Calculated properties

BeSiAsP (I2₁2₁2₁, #24), O incorporated on the P sublattice, in the growth that favours it most | r2SCAN with HSE06 band edges | formation energy for EF in the middle of the band gap 3.07 eV
chalcostibite copper antimony disulphide, Sb self-interstitial, in the growth that favours it most | r2SCAN+rVV10 with HSE06 band edges (remark: further charges may be stable) | formation energy for EF in the middle of the band gap 2.54 eV
Bi12SiO20 (I23), interstitial O, in the growth that favours it most | r2SCAN with HSE06 band edges (remark: further charges may be stable) | formation energy for EF in the middle of the band gap 1.60 eV
TiSi₂O₆ (C2/c, #15), O vacancy, site 8f at 0.14 0.49 0.96, in the growth that favours it most | r2SCAN with HSE06 band edges | formation energy for EF in the middle of the band gap -0.55 eV